Simulation summary

| Formula | Space group | Theory | Result |
|---|---|---|---|
| RhRuSc4 | P4/mmm, No. 123 | r2SCAN | distance to the convex hull 52 meV atom⁻¹; E_coh 5.21 eV/atom; crystal density 5.34 g/cc |
| Ca3SrGe6 | Pm, No. 6 | PBEsol | density of states within about 0.2 eV of the Fermi energy 0.245 states/eV per atom |